compound & symmetry & theory & result \\
\hline
A15 GaV$_3$ & - & r2SCAN & volume of the unit cell (Z = 2) 107.4 Å³; volume per atom 13.43 Å³ \\
Zr$_3$HfBN$_3$ & Pm-3m, #221 & r2SCAN & volume of the unit cell (Z = 1) 99.84 Å³ \\